* Mg₂Nb₂O₇ (space group #12): DFT-r2SCAN cell volume V 295.7 Å³, number of atoms in the cell 22, volume per atom 13.44 Å³
* calcium iridate (space group #182): DFT-PBEsol cell volume V (Z = 2) 133.7 Å³
* rock-salt yttrium monoselenide (space group #225): DFT (LDA) cell volume V (8 atoms) 179.1 Å³, volume per atom 22.39 Å³
* La₃Si₃Cl₂ (space group #12): r2SCAN+rVV10 cell volume V 807.7 Å³, number of formula units Z 4
* PtTaF₆ (space group #225): MACE-MPA-0 (machine-learned potential) cell volume V (32 atoms) 682.4 Å³, volume per atom 21.33 Å³
* body-centered cubic molybdenum: DFT-r2SCAN cell volume V (2 atoms) 31.30 Å³
* Cu₂MnZrS₄ (space group #42): SevenNet-0+D3(BJ) (machine-learned potential) cell volume V 621.8 Å³, number of atoms in the cell 32, volume per atom 19.43 Å³
* BaHfN₂O₈ (space group #164): SCAN cell volume V (Z = 1) 158.9 Å³
* Cd₃PbS₂Te₂ (space group #6): DFT-r2SCAN cell volume V (Z = 1) 249.1 Å³, volume per atom 31.14 Å³
* Cu6BiAsTe8 (space group Amm2): DFT-r2SCAN cell volume V (Z = 2) 882.8 Å³
* Pb₃MgPtTe₅ (space group #160): r2SCAN+SOC cell volume V (hexagonal axes, Z = 3) 897.2 Å³
* ZrIrZnIn (space group #216): DFT-r2SCAN cell volume V 277.4 Å³, number of formula units Z 4
* Ag5Fe3Ga2S10 (space group Pm): DFT-r2SCAN cell volume V (20 atoms) 421.8 Å³
* ScRuGa₂ (space group #11): DFT-r2SCAN cell volume V 131.0 Å³, number of formula units Z 2, volume per atom 16.37 Å³
* YCoSi₂ (space group #63): DFT-r2SCAN cell volume V 257.6 Å³, number of atoms in the cell 16
* NbTi2MoB4 (space group Amm2): PET-MAD-S 1.6 (machine-learned potential) cell volume V (16 atoms) 170.7 Å³
* Cu₅Ni₃ (space group #65): SevenNet-0 (machine-learned potential) cell volume V 183.1 Å³, number of atoms in the cell 16
* Hg₄ZnSe₂Te₃ (space group #160): MACE-MPA-0 (machine-learned potential) cell volume V (hexagonal axes) 993.2 Å³, number of atoms in the cell 30, volume per atom 33.11 Å³
* SrGeSe2 (space group P21/c): r2SCAN+rVV10 cell volume V 449.0 Å³, number of atoms in the cell 16, volume per atom 28.06 Å³
* ZrW2MoSe5S3 (space group Pm): rev-vdW-DF2 cell volume V 246.0 Å³, number of atoms in the cell 12
* NaAgLiSb (space group #186): WC cell volume V 173.0 Å³, number of formula units Z 2
* In₄GaAlN₆ (space group #156): PET-OMAD-S (machine-learned potential) cell volume V 167.5 Å³, number of atoms in the cell 12
* HfZrTi₄Mo₂C₆ (space group #6): DFT-HSE06 cell volume V 168.4 Å³, number of formula units Z 1, volume per atom 12.03 Å³
* Rb₈K₈Na₇InAl₈F₄₈ (space group #225): DFT-r2SCAN cell volume V (320 atoms) 4506 Å³, volume per atom 14.08 Å³
* Nb₃Ru₅B₂ (space group #127): DFT-r2SCAN cell volume V (20 atoms) 265.4 Å³
* LaPdSn (space group #62): DFT-r2SCAN cell volume V (Z = 4) 295.2 Å³, volume per atom 24.60 Å³
* Sc₅ZrCu₄ (space group #99): DFT-r2SCAN cell volume V 184.5 Å³, number of atoms in the cell 10
* Ba₃Ti₂ZrO₉ (space group #38): rigid-ion Morse (force field) (remark: doubtful) cell volume V (Z = 2) 404.0 Å³
* Ti₂Pd (space group #129): DFT-PBEsol cell volume V 94.54 Å³, number of atoms in the cell 6
* LuMgF₅ (space group #15): DFT-r2SCAN cell volume V 381.1 Å³, number of formula units Z 4
* fergusonite lutetium tantalate (space group #15): PET-MAD-S 1.6 (machine-learned potential) cell volume V 282.7 Å³, number of formula units Z 4
* Ba₃MgN (space group #221): DFT-HSE06 cell volume V 182.6 Å³, number of formula units Z 1